Simulation summary

formula, space group, case, method, remark, result
La2WO6, Pmn21, "-2.25% biaxial strain in the (001) plane, other dimensions held", r2SCAN meta-GGA, -, static dielectric constant 19.9
monoclinic hafnium(IV) oxide, "P2₁/c, no. 14", Sr-Sr pair (Sr(Hf)–Sr(Hf)), HSE06 hybrid DFT, the host may rearrange around Sr_Hf–Sr_Hf(0); the host may rearrange around Sr_Hf–Sr_Hf(-2), (0/2−) thermodynamic transition level above the valence band edge 1.26 eV; (0/2−) thermodynamic transition level below the conduction band edge 4.43 eV
Li8Ta2O9, P-1, "Mg on Li's site, site 2i at 0.29 0.63 0.05", r2SCAN with HSE06 band edges, further charges may be stable, "zero-phonon line energy E_ZPL for capture of a hole by the defect with charge 0 4.77 eV; lattice relaxation energy for hole capture by the 0 charge state 0.98 eV; average phonon energy for hole capture in charge state 0 90 meV; S (Huang–Rhys, lower bound) for h⁺ capture at q = 0 10.9; classical activation barrier to radiationless hole capture at a centre of charge 0 3.67 eV; vertical emission energy for radiative hole capture by the 0 state 3.79 eV"
YSc2S3, P-3m1, -2% uniaxial strain along [11-20], MACE-MPA-0 (machine-learned potential), -, average volume per atom 18.7 Å³ per atom
indium monophosphide, -, Se-Cd pair (Se(P)–Cd(In)), HSE06 hybrid DFT, -, spin magnetic moment in the 0 charge state 0 Bohr magnetons
FeNi₂Pt₈, "C2/m, no. 12", -, r2SCAN meta-GGA, -, site-projected magnetic moment of Fe 3.50 Bohr magnetons; site-projected magnetic moment of Ni 1.03 Bohr magnetons
Nd₂Ni₅B₄, "C2/m, no. 12", -, r2SCAN meta-GGA, -, C11 301 GPa; C12 116 GPa; C13 93.8 GPa; C22 245 GPa; C23 97.4 GPa; C33 262 GPa
EuMoON2, P1, -, r2SCAN meta-GGA, -, average volume per atom 12.5 Å³ per atom
Li₂YNpF₈, "I4̄, no. 82", -, r2SCAN meta-GGA, -, average volume per atom 12.7 Å³ per atom
YAuSi (0 0 1) surface, "Pnma, no. 62", 15.4 Å slab, HSE06 hybrid DFT, -, density of states N(E) averaged over approximately E_F ± 0.2 eV 0.395 states/eV per atom
ZrPd₂In₂, "Pmmn, no. 59", -, r2SCAN meta-GGA, -, electronic DOS at the Fermi energy 0.41 per eV per atom
Ti₂Rh₉Cu, "P4/mmm, no. 123", -, r2SCAN+SOC, -, density of states N(E) averaged over approximately E_F ± 0.4 eV 0.876 states/eV per atom
Mg₄AlB₁₀, "P6/mmm, no. 191", -, r2SCAN meta-GGA, -, main component V_zz of the EFG tensor at Al 0.15 ×10²¹ V/m²; asymmetry parameter of the electric field gradient at Al 0.00; Al NQCC (absolute value) 0.530 MHz; position of the highest-frequency peak in the aluminum NQR spectrum 0.159 MHz
UMn₂, "Fd3̄m, no. 227", -, r2SCAN meta-GGA, -, U spin moment magnitude (with SOC) 2.36 Bohr magnetons; Mn spin moment magnitude (with SOC) 2.97 Bohr magnetons; net spin moment with SOC 2.98 μB per formula unit
Ta₂RuNiSn₂, "I4̄2d, no. 122", -, HSE12s, -, m_e* 0.47 m_0
Pu5Ru3, I4/mcm, -, r2SCAN meta-GGA, -, plasma frequency 1.93 eV; square root of the mean-square Fermi velocity 1.40 ×10⁵ m/s; product of resistivity and mean free path 24.8 ×10⁻¹⁶ Ω m²; transport spin polarisation -45 %
CoPaTe₂, "R3m, no. 160", -, r2SCAN+rVV10, -, vacuum level difference between the two sides of the monolayer 0.41 eV; M_tot (monolayer) 0.00 μB per formula unit; vertical distance between the top and bottom atoms of a layer 3.74 Å; layer strain upon isolation from the bulk 0.2 %; bulk interlayer spacing 6.97 Å; shortest interlayer contact 4.09 Å
SrCuAl₂, "R3m, no. 160", -, r2SCAN meta-GGA, -, Fermi-level DOS projected onto Sr 4d orbitals (per eV per Sr atom) 0.51; Fermi-level DOS projected onto Cu 3d orbitals (per eV per Cu atom) 0.067; Fermi-level DOS projected onto Al 3p orbitals (per eV per Al atom) 0.37
Pu₃Al, "Pm3̄m, no. 221", -, r2SCAN meta-GGA, -, site-projected magnetic moment of Pu 5.37 Bohr magnetons; site-projected magnetic moment of Al -0.17 Bohr magnetons
indium gallium zinc oxide, "P2/m, no. 10", "vacancy-Hf pair (V(Ga)–Hf(In)), ordered mixed crystal", r2SCAN meta-GGA, the host may rearrange around Hf_In–v_Ga(+1); Hf_In–v_Ga can rearrange into a lower defect, metastable (+/0) thermodynamic transition level above the valence band edge 0.07 eV
MgTi₂Nb, "P4/mmm, no. 123", "Zr dopant on a Ti site (Zr(Ti)), on 1 of 16 sublattice sites", PBEsol+DMFT, -, largest paramagnetic-state d-shell local moment at long times 0.243 Bohr magnetons; maximum equal-time d-shell moment 1.766 Bohr magnetons
Na₅NpO₆, "C2/m, no. 12", p-type conduction, HSE06 + spin-orbit coupling, "The holes are so heavy that they may hop rather than move in bands, which the calculation assumes", Seebeck coefficient at 600 K and a carrier concentration of 1e+18 cm⁻³ 853 μV/K; Seebeck coefficient at 600 K and a carrier concentration of 1e+19 cm⁻³ 654 μV/K; Seebeck coefficient at 600 K and a carrier concentration of 1e+20 cm⁻³ 456 μV/K; Seebeck coefficient at 600 K and a carrier concentration of 1e+21 cm⁻³ 255 μV/K
Ru₂PtAg, "Pmmm, no. 47", -, optB88-vdW, -, average volume per atom 15.3 Å³ per atom
YMgInS₄ (1 1 1) surface, "P4₁22, no. 91", -, r2SCAN+rVV10, -, surface energy γ 0.75 J/m2